First-principles data

- MgZn2Al3Sb3Te3 (space group Cm, #8): PET-OMat-S+D3(BJ) (machine-learned potential) K0 49 GPa
- La2NiRhSi4 (space group Amm2): r²SCAN K0 111 GPa
- Sc3MgGa2 (space group P4/mmm): r²SCAN K0 70 GPa
- Sr3Lu4O9 (space group R32, #155): r2SCAN+rVV10 K0 129 GPa
- BaHN (space group Pnma): PET-MAD-S 1.6 (machine-learned potential) K0 29 GPa
- Th2Tl (space group I4/mcm, #140): r²SCAN K0 70 GPa
- Ta6MnFe5 (space group Immm, #71): r²SCAN K0 219 GPa
- FeIr4CuGa2 (space group P4/mmm, #123): r²SCAN K0 255 GPa